DFT results

HISS+SOC gives Fe2P-type Pt₂Ge (P6̄2m) a unit cell volume of 135.8 Å³ and a number of atoms in the cell of 9.
DFT-r2SCAN predicts that orthorhombic Cd₄OS₃ (Pmn2₁) has a unit cell volume of 363.7 Å³ and a number of atoms in the cell of 16.
DFT-PBEsol predicts that monoclinic AuAlS₃ (Cc) has a unit cell volume of 388.3 Å³ and a number of formula units Z of 4.
DFT-r2SCAN gives WN2 (Fd-3m) a unit cell volume of 616.1 Å³ and a number of formula units Z of 8.
DFT-r2SCAN gives tetragonal KAlO₂ (I4̄2d) a unit cell volume (Z = 4) of 229.6 Å³.
DFT-r2SCAN gives rhombohedral Fe₂₃B₃C₃ (R3m) a unit cell volume (hexagonal axes, 87 atoms) of 892.6 Å³.
PET-OMat-S (machine-learned potential) gives hexagonal Mo₃InO₉ (P6mm) a unit cell volume (13 atoms) of 193.4 Å³.
WC predicts that stishovite (SiO2) (P42/mnm) has a unit cell volume (6 atoms) of 47.72 Å³.
DFT-r2SCAN predicts that triclinic Lu₂₀Pa₃HfZrAl₁₅C₃₂ (P1) has a unit cell volume of 985.7 Å³ and a number of atoms in the cell of 72.
HISS predicts that SC16 GaAs (Pa3̄) has a unit cell volume (Z = 8) of 331.1 Å³.
r²SCAN+rVV10 gives rhombohedral Rb₃Ag₃Bi₂ (R3̄m) a unit cell volume (hexagonal axes, Z = 3) of 811.7 Å³ and a volume per atom of 33.82 Å³.
DFT-PBEsol predicts that monoclinic Zn₄SSe₂Te (Pm) has a unit cell volume of 182.6 Å³ and a number of formula units Z of 1.
SevenNet-l3i5 (machine-learned potential) predicts that rhombohedral HgTlN₃O₆ (R3) has a unit cell volume (hexagonal axes, Z = 3) of 534.5 Å³.
optB86b-vdW gives rhombohedral Mg₃Au₃Ge (R3̄m) a unit cell volume (hexagonal axes, 21 atoms) of 409.9 Å³.
DFT-r2SCAN gives trigonal La₂GdO₃ (P3̄m1) a unit cell volume of 97.26 Å³ and a number of atoms in the cell of 6.
DFT-HSE06 predicts that Cs2PtSSe (Imm2) has a unit cell volume of 309.5 Å³ and a number of formula units Z of 2.